Simulation summary

With DFT (r2SCAN), we obtain for Gd2Cu4Ga5P9 [R3m] (remark: the magnetic order is undecided) a largest site-resolved magnetic moment of 7.01 μ_B, a μ_0M_s of 0.00 T, a magnitude of the spin polarisation of the Fermi-level density of states of 3 % and a FM stabilisation energy against the most favourable competing order of -3 meV per magnetic atom.
Calculations on Cs2PtO2 [I4/mmm] with r2SCAN+rVV10 yield a theoretical density of 6.09 g/cm^3, an energy relative to competing phases of -24 meV atom⁻¹ and a cohesive energy per atom of 3.87 eV atom⁻¹.